r²SCAN gives Cu2MnGaSe4 (I-4) a cell volume V of 353.0 Å³ and a number of formula units Z of 2.

PBEsol gives CdHg3Zn3Se7 (R3m) a conventional cell volume (hexagonal axes) of 1091 Å³, a number of atoms in the cell of 42 and a volume per atom of 25.98 Å³.

r²SCAN gives MgZnO2 (P3m1) a unit-cell volume of 47.23 Å³, a number of formula units Z of 1 and a volume per atom of 11.81 Å³.

r²SCAN predicts that Ru3O4 (C222_1, No. 20) has a cell volume of 1527 Å³, a number of atoms in the cell of 140 and a volume per atom of 10.91 Å³.

PET-MAD-S 1.6 (machine-learned potential) gives Cd3PbSe4 (Pm-3m, No. 221) a cell volume V (Z = 1) of 197.4 Å³.

PET-OMat-S (machine-learned potential) predicts that RuGe4 (P3_121, No. 152) has a conventional cell volume of 267.8 Å³ and a number of atoms in the cell of 15.

r2SCAN+rVV10 predicts that Ce6SbS12 (R-3, No. 148) has a cell volume (hexagonal axes, 57 atoms) of 1456 Å³.

r²SCAN predicts that Y2SnSe (Cmcm) has a unit cell volume of 414.4 Å³ and a number of formula units Z of 4.

r²SCAN predicts that TaMo2 (P4/mmm, No. 123) has a volume of the unit cell (6 atoms) of 97.86 Å³.

PET-OMat-S (machine-learned potential) gives CdPt2In (Pmm2, No. 25) a unit-cell volume of 71.64 Å³ and a number of formula units Z of 1.

r²SCAN gives Zn4SnSi3P8 (C2) a cell volume (32 atoms) of 632.3 Å³.

PBEsol gives RbYSeTe (R3m) a cell volume (hexagonal axes, 12 atoms) of 391.3 Å³ and a volume per atom of 32.61 Å³.

r2SCAN+rVV10 gives SiICl2 (C2/m, No. 12) a volume of the unit cell (Z = 4) of 548.5 Å³.

LAK predicts that chalcopyrite CdSiAs2 has a volume of the unit cell of 400.8 Å³, a number of atoms in the cell of 16 and a volume per atom of 25.05 Å³.

r²SCAN gives Mn2CoSb (Cmcm, No. 63) a volume of the unit cell (16 atoms) of 243.5 Å³.

rVV10 predicts that Y3LuO (Pm-3m, No. 221) has a volume of the conventional unit cell of 119.5 Å³ and a number of atoms in the cell of 5.

r²SCAN gives LiAg4Fe3F14 (R-3m) a volume of the conventional unit cell (hexagonal axes) of 867.9 Å³ and a number of atoms in the cell of 66.

r2SCAN+rVV10 predicts that La4SiTe3 (I4/mmm, No. 139) has a cell volume V of 528.3 Å³, a number of formula units Z of 2 and a volume per atom of 33.02 Å³.

r2SCAN+U+rVV10 predicts that KMnCl4 (C2/c, No. 15) has a cell volume V of 685.0 Å³ and a number of atoms in the cell of 24.

r²SCAN predicts that CuZrO3 (P21) has a volume of the unit cell (80 atoms) of 897.6 Å³.

PBE predicts that Hf2ZrNb2N5 (I4mm, No. 107) has a cell volume V of 228.3 Å³ and a number of formula units Z of 2.

PBE+D3(BJ) gives CuGaS2 (P4/mmm, No. 123) a cell volume V (4 atoms) of 62.07 Å³ and a volume per atom of 15.52 Å³.

N12 predicts that Sr2Ir (Fm-3m, No. 225) has a volume of the conventional unit cell (Z = 4) of 373.1 Å³.

PBEsol gives PtCu (I4_1/amd, No. 141) a unit cell volume (8 atoms) of 107.0 Å³.